Calculated properties

We ran r²SCAN on NiSbAs [Cc] and found that its theoretical VBM–CBM gap is 0.36 eV.
When hexagonal Na3Sb [P63/mmc] is calculated with GW (G0W0@PBE), the theoretical VBM–CBM gap is 1.00 eV. Measurements on Na3Sb (P63/mmc) find a band gap of 1.1 eV (hexagonal, n-type photocathode).